1. BaAl2 [P6/mmm]: r²SCAN closest Al–Al contact distance 2.64 angstrom, nearest-neighbour Ba–Al distance 3.72 angstrom
2. Cs3PoF [Pm-3m]: PBEsol C44 8.99 GPa, ν$_H$ 0.256, polycrystalline longitudinal sound velocity 2.420 km/s, shear sound speed (polycrystalline) 1.387 km/s, elastic Debye temperature θ$_D$ 134.9 K
3. yttrium dialuminide (YAl$_2$) [Fd$\bar{3}$m]: BLYP volume per atom 21.0 Å3/atom
4. ZrAcAsO$_2$ [Cmcm]: r²SCAN theoretical band gap in the presence of spin-orbit coupling 0.08 eV
5. Ti$_3$C$_2$ [Fddd]: r²SCAN lightness in the CIE L*a*b* color space 71, CIELAB a* (+ red, − green) 3, CIELAB b* 2, C* 4
6. GaInAg$_2$Se$_4$ [I$\bar{4}$], electron carriers: r2SCAN + spin-orbit coupling (remark: The undoped crystal's own electrons and holes change the coefficient by 10 μV/K or more up to 10¹⁸ per cm³ at 900 K, and the second set's often at heavier doping and lower temperature too. Those values hang on the gap, and on giving electrons and holes the same relaxation time. r2SCAN usually makes a gap too narrow. HSE06 gives these bands a gap of 1.15 eV) S at carrier concentration 1e+18 cm⁻³ and T = 300 K -190 uV/K, S at carrier concentration 1e+19 cm⁻³ and T = 300 K -63 uV/K
7. GaRu$_5$Sc$_6$ [Immm], 99Ru Mössbauer parameters: r²SCAN mean IS (vs. metallic Ru) -0.11 mm/s
8. PuAg$_2$BaCl$_8$ [P$\bar{1}$]: r2SCAN+rVV10 volume per atom 27.6 Å3/atom